First-principles data

Task: estimate the DFT (PBE) result for quartz-type boron orthophosphate.
Answer: E_f -2.24 eV per atom

Task: estimate the r2SCAN+rVV10 result for inverse spinel ferrous orthotitanate (Imma, no. 74).
Answer: E_f -2.19 eV per atom
Measurements on Fe2TiO4 (spinel, Fd-3m) find a formation enthalpy of -1501.2 kJ/mol, or -2.2227 eV/atom (298 K).

Q: What does DFT (r2SCAN) give for LaZn2Ga2 (I4/mmm)?
A: The E_f is -0.59 eV per atom.

Q: What does r2SCAN+rVV10 give for trigonal NiMnSbSe (P3m1, no. 156)?
A: The E_f is -0.30 eV per atom.